tetragonal Zr₂As₃Se (#99) by PBEsol -> net magnetic moment 0.00 μB per formula unit
orthorhombic KSmF₄ (#62) by r²SCAN0 (remark: 4f moments left out) -> net magnetic moment 0.00 μB per formula unit